We ran PET-OMat-S (machine-learned potential) on Ag2AlTe3 in Cc and found that its conventional cell volume is 757.1 Å³ and its number of atoms in the cell is 24.
We ran PBE on PbSn in R-3m and found that its unit cell volume (hexagonal axes) is 180.7 Å³ and its number of atoms in the cell is 6.
When Zn3Sb2P4 in P-43m is calculated with r²SCAN, the cell volume V is 212.3 Å³ and the number of atoms in the cell is 9.
When Ta2PtNiCu2Al2 in P-4m2 is calculated with vdW-DF, the unit-cell volume is 119.4 Å³, the number of formula units Z is 1 and the volume per atom is 14.93 Å³.
We ran PBEsol on TiVO4 in I-4m2 and found that its volume of the conventional unit cell (12 atoms) is 131.2 Å³.
We ran LDA+U on LiBiV4O12 in P-1 and found that its unit-cell volume (18 atoms) is 204.8 Å³ and its volume per atom is 11.38 Å³.
When Sc2SnSe4 in Fd-3m is calculated with r²SCAN, the cell volume (Z = 8) is 1546 Å³.
We ran r2SCAN+D3(BJ) on YSn in P2_1/m and found that its unit cell volume is 108.4 Å³ and its number of formula units Z is 2.
We ran AM05 on Rb4Ge(P2Se6)2 in Pca2_1 (remark: it relaxed far from the starting structure) and found that its unit cell volume is 2738 Å³ and its number of atoms in the cell is 84.
We ran r2SCAN+D3(BJ) on Pd3TeSe5 in R3 and found that its volume of the conventional unit cell (hexagonal axes) is 553.8 Å³ and its number of formula units Z is 3.
We ran r²SCAN on Hf3MnN in Cmcm and found that its volume of the conventional unit cell is 310.4 Å³ and its number of formula units Z is 4.
When α-Zr is calculated with r²SCAN, the unit cell volume (2 atoms) is 47.00 Å³.
When TiNiSi4 in R-3m is calculated with PBE, the cell volume (hexagonal axes, 18 atoms) is 266.7 Å³ and the volume per atom is 14.81 Å³.
We ran r2SCAN+rVV10 on BaP2 in P2_1/c and found that its volume of the unit cell is 478.8 Å³ and its number of formula units Z is 6.
When Ir5Al3 in Cmmm is calculated with PET-OMat-S (machine-learned potential), the cell volume V (Z = 2) is 226.7 Å³.
We ran r2SCAN+rVV10 on CsI5 in Cmcm and found that its unit cell volume (Z = 4) is 1111 Å³.